{"compound": "La3In4Al2", "space_group": "C2/m", "method": "r2SCAN", "optical dielectric constant (real part, 633 nm)": -4.6, "imaginary dielectric function ε2(633 nm)": 23}
{"compound": "Ca2AuGa7", "space_group": "P4mm", "method": "r2SCAN", "DOS(EF) (with SOC) [per eV per atom]": 0.20}
{"compound": "KSc2F7", "space_group": "Cmmm", "system": "substitutional Zr on the Sc site (ZrSc), growth conditions giving the lowest defect formation energy", "method": "r2SCAN with HSE06 band edges", "defect formation energy at mid-gap [eV]": -2.29}
{"compound": "HfMoGe", "space_group": "Pnma", "system": "(210) surface", "method": "r2SCAN", "γ_surf [J/m²]": 1.97}
{"compound": "Mg3ReN4", "space_group": "Pmn21", "method": "HSE06", "calculated electronic band gap [eV]": 0.95}
{"compound": "KCaZnF6", "space_group": "Imma", "method": "HSE06", "calculated direct band gap [eV]": 2.03}
{"compound": "Mn2ZnN", "space_group": "C2/m", "method": "r2SCAN", "avg. Bader charge (Mn) [e]": 0.93, "avg. Bader charge (Zn) [e]": -0.29, "avg. Bader charge (N) [e]": -1.58}
{"compound": "Ag (001)–trigonal boria-structured B2O3 (01−11) interface", "method": "r2SCAN+rVV10 with HSE06 band edges", "n-type Schottky barrier height [eV]": 2.69}
{"compound": "MnSbSe2I", "space_group": "C2/m", "method": "r2SCAN+rVV10", "bulk/shear modulus ratio": 1.58, "compressional wave velocity [km/s]": 3.40, "transverse wave speed cT [km/s]": 2.00, "Debye-averaged speed of sound [km/s]": 2.21, "Debye temp. [K]": 220, "κph,min [W/m-K]": 0.46}
{"compound": "Zn4BeS5", "space_group": "I-4m2", "method": "HSE06", "calculated electronic band gap [eV]": 3.76}
{"compound": "GaCrF4", "space_group": "C2/c", "method": "r2SCAN+U", "Curie–Weiss temperature [K]": -14}
{"compound": "CsTl2NbS4", "space_group": "I-42m", "method": "r2SCAN+rVV10", "principal EFG component Vzz at the Cs site [×10²¹ V/m²]": -9.39, "(Vxx − Vyy)/Vzz at the Cs site": 0.00, "unsigned quadrupole coupling constant (QCC) of Cs [MHz]": 0.778, "highest pure quadrupole resonance frequency of cesium [MHz]": 0.167, "principal EFG component Vzz at the Tl site [×10²¹ V/m²]": -15.8, "(Vxx − Vyy)/Vzz at the Tl site": 0.07}
{"compound": "LuBi2O4Br", "space_group": "P4/mmm", "system": "for T = 300 K", "method": "r2SCAN", "median vg of heat-carrying phonons along the direction of lowest κ [km/s]": 1.2, "median lifetime of heat-carrying phonons along the direction of lowest thermal conductivity [ps]": 32}
{"compound": "Cr2S2IBr", "space_group": "Pmm2", "method": "r2SCAN+rVV10", "mh* along b [mₑ]": 0.56, "hole effective mass along the c axis [mₑ]": 3.2, "effective mass of holes in the a direction [mₑ]": 3.8}
{"compound": "cubic perovskite BaMoO3", "method": "HSEsol", "lowest q = 0 optical phonon frequency ν_opt (minus sign if imaginary) [cm-1]": 149.1}
{"compound": "PbCdSn2Se4", "space_group": "Pm", "system": "neutral Sn-site vacancy (VSn) (site 2 of 2), 32-atom simulation cell", "method": "r2SCAN+rVV10", "mean radial displacement of the defect's first coordination shell (positive outward) [angstrom]": 0.106, "maximum host-atom displacement [angstrom]": 0.401}
{"compound": "CdSe (100) (F-43m)/ZnTe (100) (F-43m) stack, coincidence cell 2", "method": "r2SCAN+rVV10", "valence band offset ΔEv (positive if lower in the substrate) [eV]": -0.86, "experimental value": "the interface of ZnTe with CdSe: valence band offset = 0.7 eV (ZnTe's edge is the higher, derived from conduction offset and gaps)"}
{"compound": "AgInTeSe", "space_group": "I2_12_12_1", "method": "r2SCAN+rVV10", "C44 [GPa]": 17.5, "C55 [GPa]": 17.6, "C66 [GPa]": 19.8}
{"compound": "Ta2VRe2", "space_group": "I4/mmm", "system": "spin-orbit: if heavy", "method": "the Boltzmann equation for a metal (r2SCAN, scaled by Ziman's formula, with PBEsol's spin-orbit correction)", "Ziman resistivity ρe-ph at T = 77 K (r²SCAN plus SOC correction, if any) [μΩ-cm]": 0.74}
{"compound": "2H-germanium carbide", "method": "r2SCAN", "arithmetic mean of the Voigt and Reuss shear moduli [GPa]": 161.7, "Young's modulus E in the Hill approximation [GPa]": 376.9, "highest Γ-point phonon frequency of the simulation cell [cm-1]": 767.2, "ΔE_mix vs. P63/mmc Ge and P63/mmc C [meV atom⁻¹]": 294.3, "Poisson's ratio (Hill)": 0.165, "longitudinal sound speed in the polycrystalline material [km/s]": 8.273}
{"compound": "vacancy-ordered double perovskite Rb2PdBr6", "space_group": "Fm-3m", "method": "r2SCAN+rVV10", "average phonon frequency of the Rb atoms [cm-1]": 64, "average phonon frequency of the Pd atoms [cm-1]": 196, "average phonon frequency of the Br atoms [cm-1]": 104}
{"compound": "SrGa3Al", "space_group": "I4mm", "method": "r2SCAN", "interband ε2 averaged over 800–2500 nm": 25}
{"compound": "alpha-lithia", "system": "H in an interstitial position (H(i))", "method": "r2SCAN with HSE06 band edges", "zero-phonon line energy E_ZPL for capture of an electron by the defect with charge 0 [eV]": 3.40, "Franck–Condon relaxation energy on electron trapping by the 0 charge state [eV]": 1.42, "average phonon energy for electron capture in charge state 0 [meV]": 80, "Huang–Rhys factor (lower bound) for electron capture in the 0 charge state": 17.8, "classical ΔEb for nonradiative electron capture at charge 0 [eV]": 0.69, "Eem (radiative e⁻ capture, initial charge 0) [eV]": 1.98}
{"compound": "MgNi4O8", "space_group": "R-3m", "system": "(01-12) surface, top layer O, then Ni2O2, from the bulk band edges", "method": "r2SCAN+U", "E_vac − E_VBM [eV]": 7.20}